Simulation summary

* GaSb3Se4Te2 (R3m), +1.6% (0001) biaxial strain, out-of-plane dimension fixed: r2SCAN+rVV10 theoretical band gap 0.16 eV
* SO3 (P2_1/c): LDA theoretical band gap 5.32 eV
* CdZnAsH (R-3m): TASK theoretical band gap 0.77 eV
* V10CrMo (C2/m): HSE06 (remark: doubtful: it relaxed to a cell whose proportions differ from the given one's by over 8%) theoretical band gap 0.00 eV